Na3Y(CO3)3 (space group Ama2) was studied in DFT (r2SCAN) (remark: signs depend on the cell's orientation), where its piezoelectric strain tensor component d15 equals -3.5 pC/N, its piezoelectric strain tensor component d24 equals -8.1 pC/N, its piezoelectric strain tensor component d31 equals -1.5 pC/N, its piezoelectric strain tensor component d32 equals -2.7 pC/N and its piezoelectric strain tensor component d33 equals 3.3 pC/N. Within r²SCAN+rVV10, ordered KHg₀.₅Zn₀.₅Br₃ (space group R3) is found to have a density of states effective mass for electrons of 0.45 m_0, a conduction band effective density of states Nc at room temperature of 7.5e+18 cm⁻³, a ΔE to next CB of 2.05 eV, a mh of 4.2 m_0, a mh* (DOS) of 6.3 m_0 and an effective density of states in the valence band at room temperature of 4e+20 cm⁻³. Within AM05, Fe₂CoNiGe₈ (iron cobalt nickel germanide) (space group Immm) (+1.6% biaxial strain in the (010) plane, other dimensions held) is found to have a N(E) within ~0.4 eV of EF of 0.410 states/eV per atom, a DOS spin polarization near EF of 18.12 % and a maximum atom-resolved spin moment of 0.668 Bohr magnetons. Within DFT (r2SCAN), the Zr-Ir-Au-Zn compound Zr₃IrAu₂Zn₃ (space group P-62m) is found to have an electron occupation of the 4d subshell per zirconium atom of 3.3, a zirconium 4d band centre (filled states only, Fermi level at zero) of -2.29 eV, an electron occupation of the 5d subshell per iridium atom of 8.2, an iridium 5d band centre (filled states only, Fermi level at zero) of -2.86 eV, an electron occupation of the 5d subshell per gold atom of 9.5 and a gold 5d band centre (filled states only, Fermi level at zero) of -5.54 eV. Within MN15, MgCdHg₄Te₆ (magnesium cadmium mercury telluride) (space group P3m1) (+1% biaxial strain in the (0001) plane) is found to have a calculated bandgap energy of 1.13 eV. Within r²SCAN shifted to the HSE06 gap, Mg2GaVN4 (space group Pmn21) is found to have a zero-frequency electronic refractive index of 2.35, a high-frequency relative permittivity of 5.52, a RI at 589 nm of 2.46, an optical birefringence (λ → ∞) of 0.094, a birefringence Δn at 589 nm of 0.115 and an Abbe coefficient of 17. MnP-type ZrTe (space group Pnma) was studied in DFT (r2SCAN), where its axial thermal expansivity (1/a)(da/dT) at room temperature equals 8.2 ppm/°C, its b-axis CTE at room temperature equals 13.0 ppm/°C and its coefficient of thermal expansion (CTE) in the c direction at room temperature equals 8.7 ppm/°C. Within HSE06, as a correction to r²SCAN+rVV10, a brownmillerite-type In₂Sr₂O₅(010) slab (remark: about 1.2 eV less on a face of like energy) is found to have a surface HSE06 ionization potential of 6.22 eV and a surface EA (HSE06) of 3.90 eV.